First-principles data

Task: estimate the r2SCAN+rVV10 result for NbOBr₂Cl (#113).
Answer: unit cell volume 504.2 Å³ and number of formula units Z 4

Task: estimate the r2SCAN meta-GGA result for Ba₄SbSe₂Br (#139).
Answer: unit cell volume 629.4 Å³ and number of formula units Z 2

Task: estimate the DFT (PBEsol) result for SnGeTe₂ (#8).
Answer: unit cell volume (8 atoms) 226.9 Å³

Q: What does r2SCAN+rVV10 give for CaHf₃S₆F₂ (#166)?
A: The unit cell volume (hexagonal axes) is 738.4 Å³ and the number of atoms in the cell is 36.

Q: What does r2SCAN meta-GGA give for PtAu₂Zn₃ (#123)?
A: The unit cell volume is 90.90 Å³ and the number of formula units Z is 1.

Q: What does r2SCAN+rVV10 give for Ni₂Si (#62)?
A: The unit cell volume is 126.8 Å³ and the number of formula units Z is 4.

Q: What does r2SCAN meta-GGA give for Au₆Ga₂Sn (#12)?
A: The unit cell volume (Z = 2) is 346.0 Å³.

Task: estimate the r2SCAN meta-GGA result for LaRhSb₂ (#129).
Answer: unit cell volume 202.8 Å³ and number of atoms in the cell 8

Task: estimate the r2SCAN+rVV10 result for SnGe2Cl6 (C2/c).
Answer: unit cell volume (Z = 4) 987.5 Å³

Q: What does rVV10 give for Ge₃Cl₈ (#219)?
A: The unit cell volume is 5125 Å³ and the number of formula units Z is 16.

Q: What does r2SCAN meta-GGA give for Li₂HgGeO₄ (#121)?
A: The unit cell volume is 188.0 Å³, the number of formula units Z is 2 and the volume per atom is 11.75 Å³.

Task: estimate the r2SCAN meta-GGA result for MgAl2TiN4 (P-3m1).
Answer: unit cell volume 81.60 Å³ and number of atoms in the cell 8

Task: estimate the PET-OMat-S (machine-learned potential) result for PtFe4Ni3 (C2).
Answer: unit cell volume 191.5 Å³, number of formula units Z 2 and volume per atom 11.97 Å³

Q: What does r2SCAN+rVV10 give for Mn5Si3-type Zr5Si3 (P63/mcm)?
A: The unit cell volume (Z = 2) is 306.6 Å³.

Task: estimate the r2SCAN meta-GGA result for Ca₂GeS₃ (#15).
Answer: unit cell volume (Z = 4) 543.2 Å³

Task: estimate the r2SCAN+D3(BJ) result for γ-GaSe.
Answer: unit cell volume (hexagonal axes, 12 atoms) 293.8 Å³